| compound | method | remark | static permittivity of the film along the normal |
|---|---|---|---|
| P4/nmm LaOBr(001) on P4/mmm TiAl(110) | r2SCAN+rVV10 | this method missed its lab check | 11.1 |
| P63mc AlN(10-10) on Fm-3m Cu(100) | r2SCAN+rVV10 | this method missed its lab check | 7.89 |